First-principles data

CdNa₂Cl₂Br₂ (I4/mmm, No. 139); HSE06; unit cell volume (Z = 2): 411.3 Å³; volume per atom: 29.38 Å³
VNi₅ intermetallic (P6̄2m, No. 189); HSE06; cell volume V (6 atoms): 63.90 Å³
potassium molybdenum sulfide (KMo₃S₃) (P6₃/m, No. 176); PET-OMAD-S (machine-learned potential); unit cell volume: 292.9 Å³; number of formula units Z: 2
Ti2Ni2InSb (P-4m2); r2SCAN; volume of the unit cell (Z = 1): 103.0 Å³
LaGaZn intermetallic (C2/m, No. 12); r2SCAN; cell volume (Z = 4): 270.2 Å³
Ga₂CuAsSe₂ (Cm, No. 8); r2SCAN; cell volume V (12 atoms): 267.0 Å³; volume per atom: 22.25 Å³
lead titanium oxide (PbTi₇O₁₆) (P1, No. 1); r²SCANh; cell volume (Z = 1): 265.9 Å³
calcium chloride (CaCl₂) (Fm3̄m, No. 225); PET-OMAD-S (machine-learned potential); unit-cell volume (12 atoms): 290.4 Å³
tungsten molybdenum oxide (WMoO₆) (P2₁, No. 4); PET-OMat-S (machine-learned potential); conventional cell volume: 226.9 Å³; number of formula units Z: 2
EuOHCl (R3m, No. 160); r²SCAN+rVV10; volume of the unit cell (hexagonal axes, 12 atoms): 212.4 Å³; volume per atom: 17.70 Å³
copper vanadium fluoride (CuVF₇) (P1̄, No. 2); r²SCAN+U; volume of the conventional unit cell: 226.1 Å³; number of formula units Z: 2
BaSrMg4O6 (C2/m); PBEsol; cell volume: 293.6 Å³; number of atoms in the cell: 24; volume per atom: 12.24 Å³
Mg₇In₅ intermetallic (C2/m, No. 12); r2SCAN; unit-cell volume: 551.3 Å³; number of atoms in the cell: 24; volume per atom: 22.97 Å³
TiK₂PoS₂ (Cmcm, No. 63); r²SCAN+rVV10; unit cell volume: 691.0 Å³; number of atoms in the cell: 24; volume per atom: 28.79 Å³
CuScO2 (P4/mmm); PBEsol+U; unit cell volume: 40.52 Å³; number of atoms in the cell: 4; volume per atom: 10.13 Å³
Ca4As6O19 (I23); HSEsol; unit cell volume: 637.4 Å³; number of formula units Z: 2
LaGaAl intermetallic (P6₃/mmc, No. 194); vdW-DF-cx; volume of the conventional unit cell: 145.0 Å³; number of formula units Z: 2
strontium calcium oxide (SrCa₄O₅) (C2/m, No. 12); HSE06; conventional cell volume: 289.5 Å³; number of formula units Z: 2
beryllium indium oxide (Be₃In₂O₄) (P4̄2₁m, No. 113); r2SCAN; cell volume (72 atoms): 831.6 Å³
MoRh₃Pt₄ intermetallic (I4/mmm, No. 139); LAK; conventional cell volume (Z = 2): 245.8 Å³
SnSiGe2 (P3m1); PBE; unit cell volume: 310.1 Å³; number of atoms in the cell: 12; volume per atom: 25.84 Å³
cesium sodium indium antimonide (Cs₂NaInSb₂) (Ibam, No. 72); r²SCAN+rVV10; unit-cell volume (Z = 4): 925.9 Å³
Li4H3O3I (P21/m); PW91; unit cell volume: 306.0 Å³; number of formula units Z: 2
lead fluoride (PbF₂) (Fm3̄m, No. 225); PBEsol, at 300 K with vibrations, on the crystal relaxed again in that; unit cell volume: 211.4 Å³; number of atoms in the cell: 12; volume per atom: 17.62 Å³